Simulation summary

1. O8 Ti2 V1 W1 (Pmmm): PW91 unit cell volume (Z = 1) 129.5 Å³